Within DFT (r2SCAN), NiIr6Ga5 in Immm is found to have an energy of formation of -0.4 eV/atom.
Within r2SCAN+D4, Hg<sub>4</sub>Ra<sub>5</sub>Sb<sub>2</sub> in P-3m1, #164 is found to have an energy of formation of -0.7 eV/atom.
Pt<sub>9</sub>CrV<sub>2</sub> in P4/mmm, #123 was studied in DFT (r2SCAN), where its energy of formation equals -0.5 eV/atom.
Within MS-B86bl, Ga<sub>4</sub>Pb<sub>3</sub>MgO<sub>10</sub> in P1, #1 (remark: doubtful: it includes the strain energy of another functional's geometry) is found to have an energy of formation of -1.5 eV/atom.
Within r2SCAN+rVV10, CsP<sub>15</sub> in P-1, #2 is found to have an energy of formation of -0.1 eV/atom.
Sn<sub>2</sub>IrCoNb<sub>2</sub> in Pm, #6 was studied in DFT (r2SCAN), where its energy of formation equals -0.5 eV/atom.
Cu(N2)(AsF6) in P21/c was studied in r2SCAN+rVV10, where its energy of formation equals -1.7 eV/atom.
Within mBEEF, InMgCa<sub>2</sub>O in P4/mmm, #123 is found to have an energy of formation of -1.4 eV/atom.